Simulation summary

Task: estimate the DFT-r2SCAN result for intermetallic U2Fe3Co (#166).
Answer: volume of the conventional unit cell (hexagonal axes) 266.4 Å³ and number of atoms in the cell 18

Q: What does r2SCAN+D4 give for Sr3Cu2Sc2O5S2 (#139)?
A: The volume of the conventional unit cell (Z = 2) is 425.0 Å³ and the volume per atom is 15.18 Å³.

Q: What does r2SCAN+U give for Fe8Si3O16 (#8)?
A: The volume of the conventional unit cell is 571.9 Å³ and the number of atoms in the cell is 54.

Task: estimate the DFT-PBEsol result for KRhTe2 (P-3m1).
Answer: volume of the conventional unit cell 110.1 Å³ and number of formula units Z 1

Task: estimate the DFT-r2SCAN result for HfNb3S2 (Pmma).
Answer: volume of the conventional unit cell (12 atoms) 219.1 Å³

Q: What does SevenNet-l3i5 (machine-learned potential) give for SrTi2SnO6 (P4/mmm)?
A: The volume of the conventional unit cell is 123.3 Å³ and the number of formula units Z is 1.

Task: estimate the DFT-PBEsol result for intermetallic Fe2Ga8AlIn (#87).
Answer: volume of the conventional unit cell 391.2 Å³ and number of formula units Z 2

Task: estimate the DFT-PBEsol result for intermetallic FeNi5 (#65).
Answer: volume of the conventional unit cell (12 atoms) 126.1 Å³

Task: estimate the DFT-r2SCAN result for intermetallic Li4NiCuGa2 (#115).
Answer: volume of the conventional unit cell (Z = 1) 102.4 Å³

Q: What does r2SCAN+rVV10 give for C5H3ClN2O2 (P21/c)?
A: The volume of the conventional unit cell (52 atoms) is 582.9 Å³.

Q: What does DFT-PBEsol give for Mg4HgSeTe4 (#82)?
A: The volume of the conventional unit cell is 640.1 Å³ and the number of formula units Z is 2.

Task: estimate the CHGNet 0.3.0 (machine-learned potential) result for L10 PdCd (remark: doubtful: it relaxed to a cell whose proportions differ from the given one's by over 8%).
Answer: volume of the conventional unit cell 35.40 Å³ and number of formula units Z 1

Task: estimate the DFT-r2SCAN result for SnSi3Ge4 (#156).
Answer: volume of the conventional unit cell 184.8 Å³ and number of formula units Z 1

Task: estimate the DFT-r2SCAN result for the yttrium manganese iron oxide YMnFeO4 (#10).
Answer: volume of the conventional unit cell 177.2 Å³, number of atoms in the cell 14 and volume per atom 12.66 Å³

Q: What does DFT-r2SCAN give for γ-samarium metaborate?
A: The volume of the conventional unit cell is 344.0 Å³, the number of atoms in the cell is 40 and the volume per atom is 8.600 Å³.

Task: estimate the PET-OMat-S+D3(BJ) (machine-learned potential) result for wurtzite indium phosphide (#186).
Answer: volume of the conventional unit cell 102.3 Å³, number of formula units Z 2 and volume per atom 25.56 Å³

Q: What does PBE0-1/3+SOC give for In2GaPSb2 (#156)?
A: The volume of the conventional unit cell (12 atoms) is 351.1 Å³.

Task: estimate the AM05 result for ordered Ge0.25Si0.75O2 (#47).
Answer: volume of the conventional unit cell 99.69 Å³ and number of atoms in the cell 12

Task: estimate the PBE+U result for the rubidium holmium vanadium oxide Rb3HoV2O8 (#164).
Answer: volume of the conventional unit cell (14 atoms) 255.6 Å³ and volume per atom 18.26 Å³

Q: What does PET-OMat-S (machine-learned potential) give for the tantalum tungsten carbide Ta5WC6 (#12)?
A: The volume of the conventional unit cell (24 atoms) is 266.3 Å³.

Task: estimate the DFT-PBEsol result for cesium hydrosulfide (#107).
Answer: volume of the conventional unit cell 192.5 Å³, number of formula units Z 2 and volume per atom 32.08 Å³

Task: estimate the mBEEF result for intermetallic Ta2IrAl3 (#194).
Answer: volume of the conventional unit cell 179.2 Å³ and number of formula units Z 2

Q: What does MACE-MPA-0 (machine-learned potential) give for zirconium silicate (#65)?
A: The volume of the conventional unit cell (12 atoms) is 126.6 Å³.

Q: What does PET-OMAD-S (machine-learned potential) give for calcium fluoride (#58)?
A: The volume of the conventional unit cell is 93.94 Å³ and the number of formula units Z is 2.

Q: What does DFT-r2SCAN give for K2Ba(NO2)4 (#12)?
A: The volume of the conventional unit cell (Z = 8) is 1819 Å³.

Q: What does DFT-r2SCAN give for Ba3Rh(CN)3 (#176)?
A: The volume of the conventional unit cell (Z = 2) is 433.0 Å³.

Q: What does DFT-PBE give for Ce2LaO3 (P-3m1)?
A: The volume of the conventional unit cell is 96.51 Å³ and the number of formula units Z is 1.

Q: What does PBE+D3(BJ) give for the strontium magnesium oxide SrMg3O4 (#221)?
A: The volume of the conventional unit cell is 95.22 Å³ and the number of formula units Z is 1.

Q: What does PET-OMAD-S (machine-learned potential) give for intermetallic ScTi6Nb (#187)?
A: The volume of the conventional unit cell (8 atoms) is 139.9 Å³.

Q: What does DFT-r2SCAN give for the thallium strontium neptunium oxide Tl2Sr2NpO6 (#12)?
A: The volume of the conventional unit cell (Z = 2) is 429.9 Å³.

Task: estimate the SevenNet-l3i5 (machine-learned potential) result for Ba2Sc2Si2O (#139).
Answer: volume of the conventional unit cell 353.1 Å³ and number of formula units Z 2

Task: estimate the DFT-PBEsol result for intermetallic CaCu (#63).
Answer: volume of the conventional unit cell 182.0 Å³ and number of formula units Z 4